DFT results

With PBEsol, we obtain for MnCo4Pt (space group P2/m) a unit cell volume of 70.02 Å³ and a number of atoms in the cell of 6.
With PET-OMAD-S (machine-learned potential), we obtain for Hf3WN6 (space group Cmc2_1) a unit cell volume of 477.7 Å³ and a number of formula units Z of 4.
Calculations on MgSn2HgTe4 (space group P2/m) with r2SCAN yield a unit cell volume (8 atoms) of 238.9 Å³.
With r2SCAN, we obtain for Hf3ZnC2 (space group P6_3/mmc) a unit cell volume (12 atoms) of 182.4 Å³.
Calculations on IrBi2 (space group C2/m) with r2SCAN yield a unit cell volume of 319.8 Å³, a number of atoms in the cell of 12 and a volume per atom of 26.65 Å³.
Calculations on LuCuAl (space group P6_3/mmc) with LDA yield a unit cell volume (Z = 2) of 104.4 Å³.
Calculations on Pt3GeSe5 (space group Pm) with r2SCAN+rVV10 yield a unit cell volume of 1439 Å³ and a number of formula units Z of 8.
With vdW-DF3-opt1, we obtain for CaCuAs (space group P6_3/mmc) a unit cell volume of 116.1 Å³ and a number of atoms in the cell of 6.
With r2SCAN, we obtain for Zr3Pt2AuZn3 (space group P-62m) a unit cell volume (9 atoms) of 158.4 Å³.
Calculations on CdZn4SeTe4 (space group Imm2) with r2SCAN yield a unit cell volume (20 atoms) of 571.2 Å³ and a volume per atom of 28.56 Å³.
With r2SCAN, we obtain for SmCuOTe (space group P4/nmm) a unit cell volume (Z = 2) of 154.5 Å³.
Calculations on ScBe3AlC3 (space group P2_1/m) with r2SCAN yield a unit cell volume (16 atoms) of 145.0 Å³.
Calculations on IrIn2 (space group Fm-3m) with MS-PBEl yield a unit cell volume (Z = 4) of 255.6 Å³.
With HSEsol, we obtain for MoIr7 (space group Fm-3m) a unit cell volume (Z = 4) of 442.9 Å³.
Calculations on GeCSn6 (space group Cmm2) with GFN1-xTB (tight binding) yield a unit cell volume (16 atoms) of 451.4 Å³ and a volume per atom of 28.21 Å³.
Calculations on KFeO6Cl (space group P312) with PBEsol yield a unit cell volume of 114.4 Å³, a number of formula units Z of 1 and a volume per atom of 12.72 Å³.
With rev-vdW-DF2, we obtain for GeSn4C5 (space group R3m) a unit cell volume (hexagonal axes) of 510.7 Å³ and a number of formula units Z of 3.
With PBE, we obtain for cobalt (space group Fm-3m) a unit cell volume of 43.54 Å³ and a number of atoms in the cell of 4.
With r2SCAN, we obtain for BaOs2B2 (space group I4/mmm) a unit cell volume (Z = 2) of 184.1 Å³.
With r2SCAN, we obtain for Ru4Ir5 (space group R-3m) a unit cell volume (hexagonal axes) of 375.3 Å³, a number of atoms in the cell of 27 and a volume per atom of 13.90 Å³.
With HSE06, we obtain for Sr3VBiO8 (space group R3m) a unit cell volume (hexagonal axes, 39 atoms) of 608.5 Å³ and a volume per atom of 15.60 Å³.
Calculations on AgCu5Sn2 (space group Pm) with PBE yield a unit cell volume (Z = 1) of 126.7 Å³.
Calculations on IrBiP (space group P21/c) with PET-OMat-S (machine-learned potential) yield a unit cell volume (Z = 4) of 243.5 Å³.
With r2SCAN, we obtain for Mg2Hg2SeTe3 (space group Cm) a unit cell volume of 528.8 Å³ and a number of atoms in the cell of 16.